CoHf2B2 (Cmmm, No. 65)
functional: r2SCAN
mean imaginary dielectric constant ε₂ due to interband transitions at wavelengths of 800 to 2500 nm: 21